Simulation summary

Formula, Space group, Case, Functional, Remark, me* [m_0]
monoclinic Tl2PbI2Cl2, Cm, -, DFT (PBEsol), -, 0.66
tetragonal CaCe2Se2F4, I4/mmm, -, DFT (r2SCAN), -, 0.81
MgAlInSiO6, R3, -, HSE12s, -, 0.38
monoclinic Li6NBrCl2, C2/m, -, DFT (r2SCAN), -, 0.45
rhombohedral barium silver arsenide (Ba2AgAs), R3m, -, WC, -, 0.32
tetragonal Cs4CuAg3Po4, I-42m, -, DFT (PBEsol), doubtful: the gap is so narrow that the bands may be inverted, 0.06
orthorhombic potassium zinc plutonium telluride (KZnPuTe3), Cmcm, -, r2SCAN+rVV10, -, 4.30
La2Te2S, R-3m, -, r2SCAN+D3(BJ), -, 0.58
monoclinic magnesium cadmium mercury sulfide (MgCd2HgS4), Pm, -, rSCAN, -, 0.18
Na2Ta2Se3S, P3m1, -1% biaxial strain in the (0001) plane, hybrid DFT (HSE06), -, 0.44
triclinic sodium chromium protactinium selenide (Na2CrPa2Se6), P-1, -, r2SCAN+rVV10, -, 7.90
monoclinic cesium lead fluoride (Cs2Pb3F8), C2/m, -, DFT (r2SCAN), -, 0.74
rhombohedral cesium potassium scandium chloride (CsK2ScCl6), R3, -, r2SCAN+rVV10, -, 36.00
MgCdTe2, Cm, -, r2SCAN+rVV10, -, 0.17
CsPbI3, Cmcm, on the lattice of TlPbI3, LAK, -, 0.51
orthorhombic lithium gallium sulfide (LiGaS2), Pna21, -, DFT (r2SCAN), -, 0.45